DFT-r2SCAN run on ScRh₂PdB [P4/mmm] finished: principal EFG component V_zz at the Pd site = -4.28 ×10²¹ V/m², EFG asymmetry (Pd) = 0.00, magnitude of the Pd quadrupole coupling constant = 68.3 MHz, highest zero-field quadrupole resonance frequency of the Pd nuclei = 20.5 MHz, principal EFG component V_zz at the B site = 0.37 ×10²¹ V/m², EFG asymmetry (B) = 0.00
r2SCAN+U+rVV10 run on C₅H₁₁MnNO₆ [Cc] finished: principal EFG component V_zz at the N site = 2.76 ×10²¹ V/m², EFG asymmetry (N) = 0.98, magnitude of the N quadrupole coupling constant = 1.36 MHz, highest zero-field quadrupole resonance frequency of the N nuclei = 1.36 MHz, principal EFG component V_zz at the Mn site = -0.65 ×10²¹ V/m², EFG asymmetry (Mn) = 1
r2SCAN+rVV10 run on GeO [Imm2] finished: principal EFG component V_zz at the Ge site = -16.8 ×10²¹ V/m², EFG asymmetry (Ge) = 0.25, magnitude of the Ge quadrupole coupling constant = 79.5 MHz, highest zero-field quadrupole resonance frequency of the Ge nuclei = 13.2 MHz, principal EFG component V_zz at the O site = -8.62 ×10²¹ V/m², EFG asymmetry (O) = 0.18
r2SCAN+rVV10 run on RbSiTe₃ [P1̄] finished: principal EFG component V_zz at the Rb site = 1.90 ×10²¹ V/m², EFG asymmetry (Rb) = 0.48, magnitude of the Rb quadrupole coupling constant = 6.15 MHz, highest zero-field quadrupole resonance frequency of the Rb nuclei = 3.19 MHz, principal EFG component V_zz at the Si site = -2.15 ×10²¹ V/m², EFG asymmetry (Si) = 0.51
DFT-r2SCAN run on Mn2Ir5SiB2 [P4/mbm] finished: principal EFG component V_zz at the Mn site = 2.01 ×10²¹ V/m², EFG asymmetry (Mn) = 0.99, magnitude of the Mn quadrupole coupling constant = 16.0 MHz, highest zero-field quadrupole resonance frequency of the Mn nuclei = 4.24 MHz, principal EFG component V_zz at the Si site = 2.95 ×10²¹ V/m², EFG asymmetry (Si) = 0.00
DFT-r2SCAN run on Sn₂GeSi [I4̄2d] finished: principal EFG component V_zz at the Si site = 0.013 ×10²¹ V/m², EFG asymmetry (Si) = 0.00
DFT-r2SCAN run on Zr2Mn3Ru [P63/mmc] finished: principal EFG component V_zz at the Zr site = -2.47 ×10²¹ V/m², EFG asymmetry (Zr) = 0.17, magnitude of the Zr quadrupole coupling constant = 10.5 MHz, highest zero-field quadrupole resonance frequency of the Zr nuclei = 3.14 MHz, principal EFG component V_zz at the Mn site = 2.34 ×10²¹ V/m², EFG asymmetry (Mn) = 0.56
r2SCAN+rVV10 run on Ca₂FeRuB₂ [P4̄m2] finished: principal EFG component V_zz at the Ca site = -2.70 ×10²¹ V/m², EFG asymmetry (Ca) = 0.13, magnitude of the Ca quadrupole coupling constant = 2.66 MHz, highest zero-field quadrupole resonance frequency of the Ca nuclei = 0.570 MHz, principal EFG component V_zz at the Fe site = 6.86 ×10²¹ V/m², EFG asymmetry (Fe) = 0.00
DFT-r2SCAN run on Ag₃Au₄Ga [I4/mmm] finished: principal EFG component V_zz at the Ga site = -0.23 ×10²¹ V/m², EFG asymmetry (Ga) = 0.00, magnitude of the Ga quadrupole coupling constant = 0.959 MHz, highest zero-field quadrupole resonance frequency of the Ga nuclei = 0.479 MHz
DFT-r2SCAN run on InGeSbO₆ [P4₂nm] finished: principal EFG component V_zz at the In site = 5.98 ×10²¹ V/m², EFG asymmetry (In) = 0.12, magnitude of the In quadrupole coupling constant = 112 MHz, highest zero-field quadrupole resonance frequency of the In nuclei = 18.6 MHz, principal EFG component V_zz at the Ge site = -2.19 ×10²¹ V/m², EFG asymmetry (Ge) = 0.36
r2SCAN+rVV10 run on HfTe₅ [Cmcm] finished: principal EFG component V_zz at the Hf site = -6.75 ×10²¹ V/m², EFG asymmetry (Hf) = 0.06, magnitude of the Hf quadrupole coupling constant = 550 MHz, highest zero-field quadrupole resonance frequency of the Hf nuclei = 118 MHz
r2SCAN+rVV10 run on CdC₁₀N₂H₈Br₂ [Cmmm] finished: principal EFG component V_zz at the Br site = -13.8 ×10²¹ V/m², EFG asymmetry (Br) = 0.20, magnitude of the Br quadrupole coupling constant = 103 MHz, highest zero-field quadrupole resonance frequency of the Br nuclei = 51.7 MHz
r2SCAN+rVV10 run on K₂USnTe₄ [P2/m] finished: principal EFG component V_zz at the Sn site = 2.43 ×10²¹ V/m², EFG asymmetry (Sn) = 0.48
DFT-r2SCAN run on LaTi₂Ir₂ [I4/mmm] finished: principal EFG component V_zz at the La site = 5.80 ×10²¹ V/m², EFG asymmetry (La) = 0.00, magnitude of the La quadrupole coupling constant = 28.9 MHz, highest zero-field quadrupole resonance frequency of the La nuclei = 6.19 MHz, principal EFG component V_zz at the Ti site = 3.89 ×10²¹ V/m², EFG asymmetry (Ti) = 0.00
r2SCAN+rVV10 run on C₂₀H₂₂CdN₈O₆ [P1̄] finished: principal EFG component V_zz at the Cd site = -7.33 ×10²¹ V/m², EFG asymmetry (Cd) = 0.24
r2SCAN+rVV10 run on K₆Na₃GaSb₄ [P6₃/mmc] finished: principal EFG component V_zz at the K site = 1.50 ×10²¹ V/m², EFG asymmetry (K) = 0.06, magnitude of the K quadrupole coupling constant = 2.19 MHz, highest zero-field quadrupole resonance frequency of the K nuclei = 1.09 MHz, principal EFG component V_zz at the Na site = -0.39 ×10²¹ V/m², EFG asymmetry (Na) = 0.96